BiGd6O12 in R-3 by r²SCAN -> shear modulus 54.0 GPa, Young's modulus 144 GPa, Poisson ratio 0.34, density 8.12 g/cm³, hydrostatic bulk modulus 147 GPa, universal anisotropy index 0.48
PtPdOs2Zr2Hf2Sb4 (0 0 1) surface in Pmm2 by r²SCAN (remark: may be polar) -> surface energy 1.6 J/m2
WNi2B2 in C2/m by GGA-PBEsol -> energy of formation -0.3 eV/atom
TaScCd2O6 in P21/c by r²SCAN -> electron mass (at 3° from a) 0.33 m_e, electron mass (at 3° from the normal to the ab plane) 0.38 m_e, electron mass (along b) 0.48 m_e
Al2BaTeO6 in C2/c by r²SCAN -> electron density of states mass 6.9 m_e, effective density of conduction states at 300 K 4.5e+20 per cm³, distance to the next conduction band 0.06 eV, hole mass 6.5 m_e, hole density of states mass 10 m_e, effective density of valence states at 300 K 8.5e+20 per cm³
AlNiRuTi in F-43m by GGA-PBEsol (remark: without LO-TO splitting) -> top optical phonon 328 cm-1
Zn8Pd3 in C2/m by r²SCAN -> elastic constant (C11) 195 GPa, elastic constant (C12) 110 GPa, elastic constant (C13) 85.3 GPa, elastic constant (C22) 170 GPa, elastic constant (C23) 129 GPa, elastic constant (C33) 189 GPa
C18H10Cl2O2S2 in P-1, at a pressure of 1 GPa by r2SCAN+D3(BJ) (remark: doubtful) -> hole mass (harmonic mean over directions) 4.328 m_e
C10H13O11Pr in P-1 by r2SCAN+rVV10 -> nearest neighbours (H–O) 0.97 Å, nearest neighbours (H–C) 1.08 Å, nearest neighbours (C–O) 1.25 Å, nearest neighbours (C–C) 1.38 Å, nearest neighbours (Pr–O) 2.47 Å
Zn3Sc2Y in P4/mmm by r²SCAN -> wavelength (dip in reflectance) 450 nm, reflectance (dip in reflectance) 46 %
Ru2Si3 in Pbcn, H interstitial (H_i), in the growth regime where the defect forms most readily by r2SCAN with HSE06 band edges -> formation energy with Fermi level in mid gap 1.19 eV
Cu2CaGeS4 in I-42m by r²SCAN -> energy of formation -0.9 eV/atom
Y2SrF8 in C2/m, F vacancy (V_F), Wyckoff 8j, (x, y, z) = (0.19, 0.14, 0.57), defect E_f minimized over growth conditions by r2SCAN with HSE06 band edges (remark: further charges may be stable) -> formation energy with Fermi level at valence band top (charge +1) -6.66 eV, formation energy with Fermi level at valence band top (charge 0) 0.88 eV, formation energy with Fermi level at valence band top (charge -1) 9.07 eV
Ba8Pd4Pt in R-3m by r²SCAN -> magnetisation 0.012 T, spin polarisation at Fermi level -32 %
NbSrLi2F8 in I-4 by r²SCAN -> field gradient Vzz (Sr) -4.99 ×10²¹ V/m², field gradient's asymmetry (Sr) 0.00, quadrupole coupling size (Sr) 36.8 MHz, highest NQR line (Sr) 6.13 MHz, field gradient Vzz (Nb) 15.0 ×10²¹ V/m², field gradient's asymmetry (Nb) 0.00
Ac6AsP5 in C2/m by r2SCAN+rVV10 -> mean Bader charge (Ac) 1.87 e, mean Bader charge (As) -1.82 e, mean Bader charge (P) -1.88 e